CaAu2O4 in I41/a, hydrogen interstitial (H(i))
functional: r2SCAN with HSE06 band edges
unpaired electrons (charge +1): 0.00
unpaired electrons (charge 0): 1

Sc2CF2 in P-3m1, zirconium substitutional on scandium (Zr(Sc))
functional: r2SCAN+rVV10 with HSE06 band edges
unpaired electrons (charge +1): 0.00
unpaired electrons (charge 0): 1

LiNbO3-type ZnSnO3, chromium substitutional on tin (Cr(Sn))
functional: r2SCAN with HSE06 band edges
unpaired electrons (charge +2): 0.00
unpaired electrons (charge +1): 1
unpaired electrons (charge 0): 2
unpaired electrons (charge -1): 3

C17H15CdNO6 in C2/c, vacant hydrogen site (Va(H)), 8f (0.14, 0.41, 0.91)
functional: r2SCAN+rVV10 with HSE06 band edges
unpaired electrons (charge +1): 0.00
unpaired electrons (charge 0): 1

ScVO4 in Cmcm, Mg on Sc's site
functional: r2SCAN with HSE06 band edges
unpaired electrons (charge +1): 0.00
unpaired electrons (charge 0): 1
unpaired electrons (charge -1): 0.00

Sr2NbN3 in C2/c, vacant nitrogen site (Va(N)), 8f (0.17, 0.34, 0.37)
functional: r2SCAN with HSE06 band edges
remark: further charges may be stable
unpaired electrons (charge +3): 0.00
unpaired electrons (charge +2): 1
unpaired electrons (charge +1): 0.00
unpaired electrons (charge 0): 1

Y4Zr3O12 in P-1, yttrium interstitial (Y(i))
functional: r2SCAN with HSE06 band edges
remark: further charges may be stable
unpaired electrons (charge +3): 0.00
unpaired electrons (charge +2): 1
unpaired electrons (charge +1): 0.00

SrMgSbF in P4/nmm, carbon substitutional on antimony (C(Sb))
functional: r2SCAN with HSE06 band edges
unpaired electrons (charge 0): 1
unpaired electrons (charge -1): 0.00

calcite-type InBO3, germanium substitutional on boron (Ge(B))
functional: r2SCAN with HSE06 band edges
unpaired electrons (charge +1): 0.00
unpaired electrons (charge 0): 1
unpaired electrons (charge -1): 0.00

Sc2SeS2 in Immm, selenium interstitial (Se(i))
functional: r2SCAN with HSE06 band edges
remark: further charges may be stable
unpaired electrons (charge +4): 0.00
unpaired electrons (charge +3): 1
unpaired electrons (charge 0): 0.00
unpaired electrons (charge -1): 1
unpaired electrons (charge -2): 0.00

Tc3Se4I in P21/c, tellurium substitutional on iodine (Te(I))
functional: r2SCAN+rVV10 with HSE06 band edges
unpaired electrons (charge +1): 0.00
unpaired electrons (charge 0): 1
unpaired electrons (charge -1): 0.00

K2Ca6Si4O15 in P2/c, Ca on K's site
functional: r2SCAN with HSE06 band edges
remark: further charges may be stable
unpaired electrons (charge +1): 0.00
unpaired electrons (charge 0): 1

Sr6Al7O16F in I-42d, iron substitutional on aluminum (Fe(Al)), 16e (0.02, 0.73, 0.39)
functional: r2SCAN with HSE06 band edges
unpaired electrons (charge +2): 3
unpaired electrons (charge +1): 4
unpaired electrons (charge 0): 5
unpaired electrons (charge -1): 4

C10H16N2O7 in P1, vacant nitrogen site (Va(N)), Wyck. 1a, frac. coords. 0.05 0.52 0.8
functional: r2SCAN+rVV10 with HSE06 band edges
unpaired electrons (charge +1): 0.00
unpaired electrons (charge 0): 1
unpaired electrons (charge -1): 0.00

defect chalcopyrite ZnGa2Se4, selenium on the zinc site (Se(Zn))
functional: r2SCAN with HSE06 band edges
unpaired electrons (charge +2): 0.00
unpaired electrons (charge +1): 1
unpaired electrons (charge 0): 0.00
unpaired electrons (charge -1): 1
unpaired electrons (charge -2): 0.00

Mg4Te3S in Pmn21, vacant tellurium site (Va(Te)), Wyck. 2a, frac. coords. 0 0.16 0.61
functional: r2SCAN+rVV10 with HSE06 band edges
remark: further charges may be stable
unpaired electrons (charge +2): 0.00
unpaired electrons (charge 0): 0.00
unpaired electrons (charge -1): 1

K2TiO3 in Cmcm, vacant oxygen site (Va(O)), 8e (0.37, 0, 0)
functional: r2SCAN with HSE06 band edges
remark: further charges may be stable
unpaired electrons (charge +2): 0.00
unpaired electrons (charge +1): 1
unpaired electrons (charge 0): 0.00

C9H5N3 in P21/c, S on N's site, site 4e at 0.38 0.67 0.72
functional: r2SCAN+rVV10 with HSE06 band edges
unpaired electrons (charge +1): 0.00
unpaired electrons (charge 0): 1
unpaired electrons (charge -1): 0.00

orthorhombic LaGaO3, vacant lanthanum site (Va(La))
functional: r2SCAN with HSE06 band edges
unpaired electrons (charge +3): 0.00
unpaired electrons (charge +1): 0.00
unpaired electrons (charge -2): 1
unpaired electrons (charge -3): 0.00

CsErCdTe3 in Cmcm, cesium on the cadmium site (Cs(Cd))
functional: r2SCAN+rVV10 with HSE06 band edges
unpaired electrons (charge +1): 0.00
unpaired electrons (charge 0): 1
unpaired electrons (charge -1): 0.00

LaCuTeS in P21/c, vacant sulfur site (Va(S))
functional: r2SCAN with HSE06 band edges
remark: further charges may be stable
unpaired electrons (charge +2): 0.00
unpaired electrons (charge +1): 1
unpaired electrons (charge 0): 0.00

AlWO4 in C2/m, chlorine substitutional on oxygen (Cl(O)), on the 4i (0.1, 0, 0.8) site
functional: r2SCAN with HSE06 band edges
remark: further charges may be stable
unpaired electrons (charge +1): 0.00
unpaired electrons (charge 0): 1

RbYO2 in R-3m, magnesium substitutional on yttrium (Mg(Y))
functional: r2SCAN with HSE06 band edges
unpaired electrons (charge +1): 0.00
unpaired electrons (charge 0): 1
unpaired electrons (charge -1): 0.00

alpha-AlF3 in R-3c, vacant aluminum site (Va(Al))
functional: r2SCAN with HSE06 band edges
unpaired electrons (charge +2): 1
unpaired electrons (charge 0): 3
unpaired electrons (charge -2): 1
unpaired electrons (charge -3): 0.00

kotoite-type Mg3(BO3)2, nitrogen substitutional on oxygen (N(O)), Wyckoff position 4g (0.25, 0.68, 0)
functional: r2SCAN with HSE06 band edges
unpaired electrons (charge 0): 1
unpaired electrons (charge -1): 0.00